Computed values

- orthorhombic FrFePO4·6H2O (space group Imm2, orthorhombic): r2SCAN+U energy offset ΔE to the next same-spin valence band 2.01 eV, depth of the opposite-spin valence-band top below the VBM 1.52 eV
- rhombohedral Li8TaNb7O24 (space group R3, rhombohedral): r²SCAN F_vib(50 K) 70 meV/atom, F_vib(100 K) 69 meV/atom, F_vib(200 K) 61 meV/atom, F_vib(298 K) 47 meV/atom, F_vib(600 K) -32 meV/atom, F_vib(1000 K) -193 meV/atom